Sn$_4$S$_3$Te (space group C2/m, monoclinic)
functional: PBEsol
unit-cell volume: 405.1 Å³
number of formula units Z: 2

GaCsS$_2$ (space group C2, monoclinic)
functional: LDA
remark: doubtful
volume of the unit cell: 499.0 Å³
number of formula units Z: 4
volume per atom: 31.19 Å³

Cu2Sb-type manganese aluminum germanide
functional: r2SCAN
unit cell volume: 88.94 Å³
number of formula units Z: 2

Na2CaO2 (space group P-3m1)
functional: r2SCAN
volume of the conventional unit cell: 68.08 Å³
number of formula units Z: 1

CoFe$_3$Sc$_2$ (space group R$\bar{3}$m, rhombohedral)
functional: r2SCAN
volume of the conventional unit cell (hexagonal axes): 260.6 Å³
number of atoms in the cell: 18
volume per atom: 14.48 Å³

WN (tungsten mononitride) (space group Pnma, orthorhombic)
functional: PET-OMAD-S (machine-learned potential)
conventional cell volume (Z = 4): 80.45 Å³

CaK$_2$Te$_2$ (space group Ibam, orthorhombic)
functional: r2SCAN+rVV10
unit cell volume (20 atoms): 841.0 Å³
volume per atom: 42.05 Å³

RuY$_3$N (space group Cmcm, orthorhombic)
functional: r2SCAN
cell volume V (Z = 4): 402.2 Å³

ZnMgO$_2$ (space group Pmc2$_1$, orthorhombic)
functional: HSE06
unit cell volume: 94.96 Å³
number of formula units Z: 2

AlZn$_3$Sr$_2$ (space group P$\bar{6}$m2, hexagonal)
functional: SG4
volume of the unit cell: 148.3 Å³
number of atoms in the cell: 6

InB$_3$N$_3$As (space group P3m1, trigonal)
functional: BEEF-vdW
unit cell volume: 101.6 Å³
number of atoms in the cell: 8

alpha-ThSi2-type lanthanum digermanide
functional: LDA
unit cell volume: 274.8 Å³
number of atoms in the cell: 12